DFT results

compound; functional; remark; result
Cu2ZnGeS4 (001)/4H SiC (11-20) interface; r2SCAN+rVV10; -; "work of interfacial separation 1.34 J/m²; shortest distance across the interface 1.98 Å; interfacial dipole shift -1.03 eV"
Cu2GeTe3 (010)/RuP2 (101) interface; r2SCAN+rVV10; this method failed a lab check: work of separation; work of interfacial separation 1.20 J/m²